Hf2 Ir1 (Pnma, #62) by DFT (r2SCAN) -> cell volume (Z = 4) 238.9 Å³
Al2TaCo3 (Cm) by DFT-PBEsol -> unit cell volume (Z = 4) 299.6 Å³
S1 Se2 Te1 Zn4 (P3m1, #156) by Stillinger-Weber (force field) -> conventional cell volume (8 atoms) 189.3 Å³
Mo2 Nb1 S8 W1 (P3m1, #156) by GFN1-xTB (tight binding) -> unit cell volume 205.8 Å³, number of formula units Z 1